DFT results

| crystal | space group | system | theory | remark | result |
|---|---|---|---|---|---|
| melt-quenched amorphous Hf–Ti–Ta–O (20.7 at.% Hf, 8.9 at.% Ti, 3.3 at.% Ta and 67.2 at.% O) | - | - | r2SCAN+rVV10 | a learned potential made the glass; this method failed its lab check; its conductivities tend to be low | 600 K thermal conductivity by the Allen-Feldman (AF) method 1.02 W m⁻¹ K⁻¹ |
| AlCu2InS4 | I-4, no. 82 | magnesium dopant on a copper site (Mg_Cu), site 2c at 0 0.5 0.25 | r2SCAN with HSE06 band edges | - | (0/+1) level relative to the valence band maximum 2.03 eV; donor ionization energy (0/+1) 0.03 eV |
| BaIr4Bi12 | Im-3 | - | r2SCAN+rVV10 | - | bare Drude plasma energy 2.46 eV; lowest-energy plasmon 13.82 eV; solar absorptance of an opaque sample 43 %; luminous transmittance of a 10 nm thick film 14 %; mean imaginary dielectric constant ε₂ due to interband transitions at wavelengths of 800 to 2500 nm 23 |
| AuNbNiTi | P4mm, no. 99 | - | DFT (r2SCAN) | - | imaginary part of the interband dielectric function at 0.5 eV 10; imaginary part of the interband dielectric function at 0.75 eV 34; imaginary part of the interband dielectric function at 1 eV 40; imaginary part of the interband dielectric function at 1.25 eV 27; imaginary part of the interband dielectric function at 1.5 eV 28; imaginary part of the interband dielectric function at 2 eV 32 |
| CaCu2F6 | I4/mmm, no. 139 | - | r2SCAN+U | - | ⟨V_Bader⟩(Ca) 12.2 Å^3; ⟨V_Bader⟩(Cu) 8.4 Å^3; ⟨V_Bader⟩(F) 13.3 Å^3 |
| CPd2V2 | R-3m, no. 166 | - | PET-OMat-S (machine-learned potential) | - | lowest optical phonon frequency at Γ (imaginary shown as negative) 69.87 1/cm |
| BaO8Si2Sr2Zn | P-3m1, no. 164 | - | DFT (r2SCAN) | - | volume 13.2 Å³/atom |
| As2InKO7 | P-1, no. 2 | - | DFT (r2SCAN) | - | second-order elastic constant C45 -0.4 GPa; second-order elastic constant C46 0.7 GPa; second-order elastic constant C56 0.5 GPa |
| K2MgPa2Se6 | C2/m, no. 12 | - | r2SCAN+rVV10 | - | computed bandgap energy 0.78 eV |
| BeAl2Se4 | Pmn21 | - | hybrid DFT (HSE06) | - | computed Eg^dir 3.46 eV |
| CaO3Zr | R-3, no. 148 | - | hybrid DFT (HSE06) | - | lowest optical phonon frequency at Γ (imaginary shown as negative) 161.9 1/cm |
| YPd8In2 | C2/m | - | DFT (r2SCAN) | - | EFG tensor eigenvalue Vzz for Y 0.41 ×10²¹ V/m²; electric field gradient asymmetry η at the yttrium nucleus 0.04; EFG tensor eigenvalue Vzz for In -4.92 ×10²¹ V/m²; electric field gradient asymmetry η at the indium nucleus 0.47; size of the In NMR quadrupolar coupling CQ 91.8 MHz; highest pure quadrupole resonance frequency of indium 15.0 MHz |
| Tl5Se2Br | I4/mcm | - | r2SCAN+rVV10 | - | highest lattice vibrational frequency 139 1/cm; highest long-wavelength LO phonon frequency ωLO 134 1/cm |
| Ba2Fe6O11 | P-6 | - | r2SCAN+U, by a search for non-collinear orders | - | net magnetic moment (non-collinear calculation) 0.00 μB per formula unit |
| CoTe5 | P-3m1 | - | r2SCAN+rVV10 | - | volume 27.1 Å³/atom |
| MgPdRuSn | F-43m, no. 216 | - | DFT (r2SCAN) | - | G 58.3 GPa; modulus of elasticity in tension 155 GPa; Poisson's ratio σ 0.33; D_calc 9.13 g/cm³; inverse volume compressibility 153 GPa; universal anisotropy index A^U 1.7 |
| Pb0.125Ge0.875Se | Pnma, no. 62 | random substitutional alloy | hybrid DFT (HSE06) | - | computed E_gap with SO coupling 1.35 eV; computed Eg^dir 1.47 eV |
| CaCs2H4 | I4/mmm, no. 139 | - | DFT (r2SCAN) | - | self-trapped hole level depth 3.40 eV; self-trapping energy for holes 0.77 eV |
| GeTh | Pnma, no. 62 | (010) face | DFT (r2SCAN) | - | E_vac − EF 2.89 eV |
| LaIrPtIn5 | Imm2 | - | DFT (r2SCAN) | - | DOS(EF) 0.29 per eV per atom |
| Se2Ta | R-3m, no. 166 | -2.25% uniaxial strain along [11-20], other dimensions held | HSE06+D3(BJ) | - | density of states N(E) averaged over approximately EF ± 0.2 eV 0.398 states/eV per atom; mean Fermi velocity ⟨vF⟩ 6.861 10⁵ m/s; energy difference ΔE with respect to the unstrained lattice 4.954 meV/atom; σ_uniaxial (tensile > 0) -3.567 GPa |
| Na3SiO3(OH)·H2O | P2_1/c, no. 14 | - | DFT (r2SCAN) | - | ⟨V_Bader⟩(Na) 8.6 Å^3; ⟨V_Bader⟩(H) 1.6 Å^3; ⟨V_Bader⟩(Si) 2.9 Å^3; ⟨V_Bader⟩(O) 18.2 Å^3 |
| MgZnSnF6 | P312 | - | DFT (r2SCAN) | - | splitting of the top two valence bands 2.11 eV |
| PtPb2 | Fm-3m | - | DFT (PBEsol) | - | lowest optical phonon frequency at Γ (imaginary shown as negative) 94.98 1/cm |
| Ga2SeSi | Cm, no. 8 | - | vdW-DF-cx | - | volume 23.9 Å³/atom |
| Pt(100)/NiSb2(110) stack, coincidence cell 4 | - | - | r2SCAN+rVV10 | - | work of separation 3.64 J/m^2; closest atomic contact across the interface 2.58 Å; junction contact potential 1.03 eV |
| CsCl-type LaIn | Pm-3m | - | DFT (r2SCAN) | - | bare Drude plasma energy 3.19 eV; lowest-energy plasmon 10.16 eV; plasmonic quality factor −ε1/ε2 at 633 nm 0.09; solar absorptance of an opaque sample 38 %; luminous transmittance of a 10 nm thick film 21 %; mean imaginary dielectric constant ε₂ due to interband transitions at wavelengths of 800 to 2500 nm 39 |
| LaMgOsO6 | P312 | - | hybrid DFT (HSE06) | - | computed Eg^dir 0.74 eV |
| Al3Mo | Immm, no. 71 | - | DFT (r2SCAN) | - | EFG tensor eigenvalue Vzz for Mo 6.43 ×10²¹ V/m²; electric field gradient asymmetry η at the molybdenum nucleus 0.95; size of the Mo NMR quadrupolar coupling CQ 3.42 MHz; highest pure quadrupole resonance frequency of molybdenum 0.911 MHz |
| Nd2Ni12P7 | P-6, no. 174 | - | DFT (r2SCAN) | - | ωp 2.03 eV; √⟨v_F²⟩ 2.13 ×10⁵ m/s; ρ0 × λ 28.4 ×10⁻¹⁶ Ω m²; smallest intraband plasma frequency 1.36 eV; largest principal plasma frequency 2.94 eV; ρ × λ (best axis) 14.3 ×10⁻¹⁶ Ω m² |
| F6Mn2Pb | P-31m, no. 162 | - | DFT (r2SCAN) | - | ΔHf -2.75 eV/atom |
| Ba2Ca2BiPO | I4mm | - | r2SCAN+rVV10 | - | bulk modulus K 47 GPa |